Simulation summary

According to r2SCAN, tetragonal Al<sub>4</sub>Co<sub>3</sub>Rh (#123) has a volume of the unit cell of 94.80 Å³ and a number of formula units Z of 1. According to MACE-MPA-0 (machine-learned potential), hexagonal CoCuV<sub>6</sub> (#187) has a volume of the unit cell of 102.9 Å³ and a number of formula units Z of 1. According to SevenNet-0 (machine-learned potential), orthorhombic Na<sub>3</sub>S<sub>2</sub>Se<sub>2</sub>V (#35) has a volume of the unit cell of 669.9 Å³, a number of formula units Z of 2 and a volume per atom of 41.87 Å³. At the HSE06 level, hexagonal Co<sub>3</sub>Mo<sub>2</sub>Si (#194) shows a volume of the unit cell (Z = 2) of 139.9 Å³ and a volume per atom of 11.65 Å³. At the HSE06 level, Li2SiTe3 (Imm2) shows a volume of the unit cell (12 atoms) of 351.5 Å³. According to r2SCAN, double perovskite IrO<sub>6</sub>Sr<sub>2</sub>Zn (#14) has a volume of the unit cell (20 atoms) of 247.8 Å³. At the HSE06 level, monoclinic As<sub>5</sub>In<sub>6</sub>Sb (#8) shows a volume of the unit cell (Z = 2) of 719.5 Å³. At the TM level, TlCuO2 (P63/mmc) shows a volume of the unit cell of 122.9 Å³ and a number of formula units Z of 2.